{"formula": "hexagonal Tb(10-10)/tetragonal InGaP2(001) [zincblende (100)] interface", "xc": "r²SCAN+rVV10", "shortest distance across the interface [angstrom]": 2.69, "interface dipole Δ [eV]": -1.17}
{"formula": "P-6m2 LiPd(0001) on R-3c GaF3(0001)", "xc": "r²SCAN+rVV10", "shortest distance across the interface [angstrom]": 1.88}
{"formula": "Pm-3n V3Ge(100) on P4/nmm Ba2OTe(001)", "xc": "r²SCAN+rVV10", "shortest distance across the interface [angstrom]": 2.77, "interface dipole Δ [eV]": 1.34}
{"formula": "I4/mmm NbPd3(001) on P42/mnm SnO2(100), fit 3", "xc": "r²SCAN+rVV10", "shortest distance across the interface [angstrom]": 1.79, "interface dipole Δ [eV]": -1.15}